Calculated properties

* NH4SnI3 [Pnma]: r2SCAN+rVV10 total spin moment per formula unit 0.00 μB
* orthorhombic cobalt arsenide (Co5As) [Cmmm, #65]: DFT-r2SCAN (remark: doubtful: it relaxed to a cell whose proportions differ from the given one's by over 8%; another spin order may be lower) total spin moment per formula unit 8.86 μB
* V4Cr3Ga [P4/mmm]: DFT-r2SCAN total spin moment per formula unit 0.27 μB
* Mn2SnSb [P63/mmc]: DFT-r2SCAN total spin moment per formula unit 0.00 μB
* monoclinic rubidium uranium sulfide (Rb2U3S6) [C2/m, #12]: r2SCAN+rVV10 total spin moment per formula unit 8.00 μB
* tetragonal rubidium potassium sulfide (RbK5S3) [I-4m2, #119]: r2SCAN+rVV10 total spin moment per formula unit 0.00 μB
* trigonal Ti2PSe2 [P-3m1, #164]: DFT-r2SCAN total spin moment per formula unit 0.00 μB
* tetragonal barium copper osmium oxide (Ba2CuOsO6) [I4/mmm, #139]: r2SCAN+U total spin moment per formula unit 2.83 μB
* tetragonal CeCo2B2N [I4/mmm, #139]: DFT-PBE total spin moment per formula unit 0.39 μB
* tetragonal yttrium gold fluoride (YAuF6) [I4/m, #87]: DFT-r2SCAN total spin moment per formula unit 0.00 μB
* BaSr3Bi2O [I4mm]: r2SCAN+rVV10 total spin moment per formula unit 0.00 μB
* tetragonal rubidium manganese bromide (Rb2MnBr4) [I4/mmm, #139]: DFT (LDA) (remark: not the ground state) total spin moment per formula unit 5.00 μB
* trigonal HfON [P-3m1, #164]: DFT-r2SCAN total spin moment per formula unit 0.00 μB
* tetragonal V-Ir-Cu compound V2Ir3Cu3 [P-4m2, #115]: BLYP (remark: another spin order may be lower) total spin moment per formula unit 1.71 μB
* tetragonal yttrium nickel germanide (YNi2Ge2) [I4/mmm, #139]: DFT-r2SCAN total spin moment per formula unit 0.00 μB
* monoclinic ZnInGaO4 (IGZO) [P2/m, #10]: DFT-HSE06 total spin moment per formula unit 0.00 μB
* monoclinic copper nickel vanadium oxide (CuNiV2O7) [Cc, #9]: DFT-r2SCAN (remark: doubtful: two programs disagree under PBEsol; another spin order may be lower) total spin moment per formula unit 3.00 μB
* tetragonal V-Cr-Ni compound V9Cr3Ni4 [P-42m, #111]: DFT-PBEsol total spin moment per formula unit 1.90 μB
* tetragonal manganese iridium silicide (Mn2IrSi) [I-4m2, #119]: DFT-r2SCAN total spin moment per formula unit 0.00 μB
* monoclinic InSn3GeTe5 [Cm, #8]: r2SCAN+rVV10 total spin moment per formula unit 0.00 μB
* monoclinic bismuth nickel hafnium oxide (Bi2NiHfO6) [P2_1/c, #14]: r2SCAN+U total spin moment per formula unit 0.00 μB
* trigonal neodymium aluminum germanide (NdAl2Ge2) [P-3m1, #164]: DFT-r2SCAN (remark: other calculations of this phase find no net moment) total spin moment per formula unit 3.62 μB
* triclinic C14H18Cl2CrN2 [P-1, #2]: r2SCAN+rVV10 total spin moment per formula unit 4.00 μB
* orthorhombic CsGeI3 (cesium triiodogermanate) [Amm2, #38]: r2SCAN+rVV10 total spin moment per formula unit 0.00 μB
* cubic rubidium sodium americium bromide (Rb2NaAmBr6) [Fm-3m, #225]: r2SCAN+rVV10 total spin moment per formula unit 6.0 μB
* Tl3SeCl [P3m1]: r2SCAN+rVV10 total spin moment per formula unit 0.00 μB
* tetragonal lanthanum tin oxide (La10Sn4O3) [I4/mmm, #139]: DFT-r2SCAN total spin moment per formula unit 0.00 μB
* Ni4TiGeO8 [R3m]: DFT-HSE06 total spin moment per formula unit 0.00 μB
* CaMgTi2O6 [P42/nmc]: DFT-r2SCAN total spin moment per formula unit 0.00 μB
* cubic La-Mg compound La3Mg [Pm-3m, #221]: DFT-r2SCAN total spin moment per formula unit 0.00 μB
* trigonal Tc-Ga-Al compound TcGaAl [P3_212, #153]: r2SCAN+rVV10 total spin moment per formula unit 0.00 μB
* rhombohedral manganese cobalt aluminum germanide (Mn2Co4AlGe) [R-3m, #166]: DFT-r2SCAN total spin moment per formula unit 9.11 μB